DFT results

iridium germanide (IrGe$_4$) [Ccce]
functional: DFT (r2SCAN)
absorption cross section per unit volume of a small sphere in water from 400 to 700 nm: 9.5 μm²/μm³
absorption cross section per unit volume of a small sphere in water from 700 to 1350 nm: 4.1 μm²/μm³

Ti-Pt-Zn compound TiPt$_4$Zn$_3$ [Pmma]
functional: DFT (r2SCAN)
absorption cross section per unit volume of a small sphere in water from 400 to 700 nm: 12 μm²/μm³
absorption cross section per unit volume of a small sphere in water from 700 to 1350 nm: 4.0 μm²/μm³

indium tantalum sulfide (InTaS$_2$) [P6$_3$/mmc]
functional: r²SCAN+rVV10
absorption cross section per unit volume of a small sphere in water from 400 to 700 nm: 14 μm²/μm³
absorption cross section per unit volume of a small sphere in water from 700 to 1350 nm: 7.7 μm²/μm³

Sc-Pd-Cu compound Sc$_3$Pd$_{12}$Cu [P4/mmm]
functional: DFT (r2SCAN)
absorption cross section per unit volume of a small sphere in water from 400 to 700 nm: 11 μm²/μm³
absorption cross section per unit volume of a small sphere in water from 700 to 1350 nm: 6.6 μm²/μm³